First-principles data

formula & space group & theory & unscreened plasma energy of the conduction electrons [eV] & minimum unscreened ħω_p over polarizations [eV] & lowest volume plasmon energy E$_{p}$ [eV] & fraction of incident sunlight absorbed by an opaque specimen [%] & daylight transmittance of a 10 nm film [%] & width of the hyperbolic frequency range [eV] \\
\hline
Ti$_{5}$InGa$_{4}$ & No. 123 & r²SCAN & 4.35 & 2.42 & 15.07 & 47 & 26 & 0.00 \\